Simulation summary

- tetragonal scheelite bismuth vanadium tetraoxide (No. 88), native vanadium interstitial, under the most favorable growth conditions for the defect: r²SCAN with HSE06 band edges (remark: further charges may be stable) formation energy with Fermi level at valence band top (charge +5) -7.58 eV, formation energy with Fermi level at valence band top (charge +4) -6.16 eV, formation energy with Fermi level at valence band top (charge +3) -4.79 eV, formation energy with Fermi level at valence band top (charge +2) -2.67 eV, formation energy with Fermi level at valence band top (charge 0) 2.39 eV
- B2 RhGa (Pm-3m): HSE06 density of states within about 0.2 eV of the Fermi level 0.223 states/eV per atom, mean Fermi velocity 7.527 10⁵ m/s